Task: estimate the DFT-r2SCAN result for the point defect v_{Ag}^× (next to 2 Ag, 9 Al and 1 Cu) in Al4CuAg2 (Imm2, No. 44) (cell size N_atoms = 35).
Answer: mean outward shift of the defect site's first shell of neighbours -0.059 Å and largest shift of a host atom 0.121 Å

Task: estimate the DFT-r2SCAN result for the point defect P_{Ni}^× in NiSiP2 (P-4m2, No. 115) (cell size N_atoms = 32).
Answer: mean outward shift of the defect site's first shell of neighbours 0.074 Å and largest shift of a host atom 0.188 Å